First-principles data

Fm-3m Ag(111) on Pnma GeS(100); r2SCAN+rVV10 (remark: this method failed a lab check: work of separation); work of separation 0.823 J/m2
Fm-3m Ir(100) on Im-3m Mo(100), fit 3; r2SCAN+rVV10; work of separation 5.84 J/m2; minimum atom–atom distance between film and substrate 2.44 Å; CPD 1.65 eV
Fm-3m Ag(100) on P-6m2 TaN(10-10); r2SCAN+rVV10; work of separation 1.77 J/m2; minimum atom–atom distance between film and substrate 2.28 Å; CPD -1.19 eV
film of P2$_1$/c As$_2$S$_3$(010) on I-42d AgGaSe$_2$(110); r2SCAN+rVV10; work of separation 0.269 J/m2; minimum atom–atom distance between film and substrate 2.76 Å; interface dipole barrier -0.429 eV
film of P6$_3$/mmc LiO(10-10) on F-43m ZnSe(110); r2SCAN+rVV10; work of separation 0.18 J/m2; minimum atom–atom distance between film and substrate 2.66 Å; interface dipole barrier -0.34 eV
film of P6$_3$/mmc BN(0001) on R-3 ZnTiO$_3$(0001); r2SCAN+rVV10; work of separation 0.542 J/m2; minimum atom–atom distance between film and substrate 2.47 Å; interface dipole barrier -1.13 eV
film of Ia-3 La$_2$O$_3$(110) on Pm-3m SrTiO$_3$(110); r2SCAN+rVV10; work of separation 1.63 J/m2; minimum atom–atom distance between film and substrate 1.92 Å; interface dipole barrier -2.29 eV
Pt(111) bonded to Pb-terminated tetragonal perovskite-type PbTiO$_3$(100); r2SCAN+rVV10 (remark: this method failed a lab check: a work of adhesion's change between two substrates); work of separation 0.96 J/m2; adhesion energy W$_{ad}$ (capped at twice the metal's surface energy) 0.96 J/m2; contact angle (CA) 123 degrees
film of I-43d Cu$_{15}$Si$_4$(110) on Pm-3m YZn(110); r2SCAN+rVV10; work of separation 3.10 J/m2; minimum atom–atom distance between film and substrate 2.39 Å; CPD 0.97 eV
film of P-3m1 Ni$_2$In$_3$(01-11) on P6/mmm YSi$_2$(10-10); r2SCAN+rVV10; work of separation 1.90 J/m2; minimum atom–atom distance between film and substrate 2.20 Å; CPD -0.31 eV
Pnnm CaCl2(100) on I4/mmm BaO2(110); r2SCAN+rVV10; work of separation 0.36 J/m2; minimum atom–atom distance between film and substrate 2.15 Å; interface dipole barrier 2.23 eV
film of P6$_3$/mmc AgAlO$_2$(10-10) on I4/mmm Ba$_3$In$_2$O$_6$(001); r2SCAN+rVV10; work of separation 0.52 J/m2; minimum atom–atom distance between film and substrate 2.69 Å; interface dipole barrier 0.86 eV
Ru(0001) on Sr-ended SrSnO3(010) (orthorhombic perovskite structure); r2SCAN+rVV10 (remark: this method failed a lab check: a work of adhesion's change between two substrates); work of separation 0.95 J/m2; adhesion energy W$_{ad}$ (capped at twice the metal's surface energy) 0.95 J/m2; contact angle (CA) 135 degrees
film of P-3m1 La$_2$O$_3$(0001) on P-3m1 CaMg$_2$As$_2$(0001); r2SCAN+rVV10; work of separation 0.915 J/m2; minimum atom–atom distance between film and substrate 2.03 Å; interface dipole barrier 0.0508 eV
Sb(0001) on TiSi2(010) (C49 structure); r2SCAN+rVV10; work of separation 0.98 J/m2; adhesion energy W$_{ad}$ (capped at twice the metal's surface energy) 0.60 J/m2; contact angle (CA) 0 degrees; interface distance d$_{int}$ 2.12 Å
film of Immm RbO(011) on P4$_2$/mnm ZnF$_2$(100); r2SCAN+rVV10; work of separation 0.36 J/m2; minimum atom–atom distance between film and substrate 2.77 Å; interface dipole barrier -2.71 eV
film of I4/mmm MoSi$_2$(001) on P2$_1$3 CoSi(100); r2SCAN+rVV10; work of separation 3.95 J/m2; minimum atom–atom distance between film and substrate 2.16 Å; CPD 0.04 eV
film of P6$_3$/m Nb$_3$S$_4$(11-20) on I4/m Ti$_4$O$_5$(100); r2SCAN+rVV10; work of separation 1.66 J/m2; minimum atom–atom distance between film and substrate 2.19 Å; CPD 1.91 eV
film of Im-3m Ta(110) on Fm-3m CdF$_2$(111); r2SCAN+rVV10 (remark: this method failed a lab check: work of separation); work of separation 2.28 J/m2
film of I-42d CuAlTe$_2$(001) on I-42d CdSnAs$_2$(100), coincidence cell 2; r2SCAN+rVV10; work of separation 1.78 J/m2; d$_{min}$ across the interface 2.35 Å; interface dipole potential step 0.96 eV
film of P-3m1 Sm$_2$O$_2$Se(01-11) on Pna2$_1$ MgSiN$_2$(100); r2SCAN+rVV10; work of separation 1.34 J/m2; minimum atom–atom distance between film and substrate 1.70 Å; interface dipole barrier -0.07 eV
P6/mmm AlB2(10-11) on P-3m1 Sb2Te(0001); r2SCAN+rVV10; work of separation 0.56 J/m2; minimum atom–atom distance between film and substrate 2.39 Å; CPD 0.14 eV
Fm-3m PbS(110) on Fd-3m La2Hf2O7(110); r2SCAN+rVV10; work of separation 0.549 J/m2; minimum atom–atom distance between film and substrate 2.26 Å; interface dipole barrier 0.319 eV
film of P6$_3$/mmc Hf(0001) on P3$_1$21 IrGe$_4$(0001); r2SCAN+rVV10; work of separation 4.04 J/m2; minimum atom–atom distance between film and substrate 2.63 Å; CPD 0.0536 eV
film of P2$_1$/c NdS$_2$(100) on F-43m GaAs(100); r2SCAN+rVV10; work of separation 0.989 J/m2; minimum atom–atom distance between film and substrate 2.57 Å; interface dipole barrier 0.0261 eV
film of Cmcm CaPtO$_3$(010) on R-3m RbPrSe$_2$(0001); r2SCAN+rVV10; work of separation 1.64 J/m2; minimum atom–atom distance between film and substrate 2.57 Å; interface dipole barrier 1.07 eV
P6/mmm YSi2(10-10) on P-4m2 AlGaAs2(100) [zincblende (110)], fit 3; r2SCAN+rVV10 (remark: this method failed a lab check: work of separation); work of separation 0.994 J/m2
P4mm PbTiO3(100) on R-3m Bi2GeTe4(0001); r2SCAN+rVV10; work of separation 0.38 J/m2; minimum atom–atom distance between film and substrate 3.24 Å; interface dipole barrier 0.30 eV
Fm-3m PtIn2(111) on P-6m2 GaSe(0001); r2SCAN+rVV10 (remark: this method failed a lab check: work of separation); work of separation 0.321 J/m2
film of Pbca ZnAs(010) on R-3m Ba$_3$V$_2$O$_8$(01-12); r2SCAN+rVV10; work of separation 0.765 J/m2; minimum atom–atom distance between film and substrate 1.93 Å; interface dipole barrier 0.852 eV
Re(0001) bonded to β-YF3-type YF$_3$(010); r2SCAN+rVV10 (remark: this method failed a lab check: a work of adhesion's change between two substrates); work of separation 0.530 J/m2; adhesion energy W$_{ad}$ (capped at twice the metal's surface energy) 0.527 J/m2; contact angle (CA) 147 degrees
bilayer of In$_2$S$_5$; r2SCAN+rVV10 (remark: this method failed a lab check: work of separation); work of separation 0.369 J/m2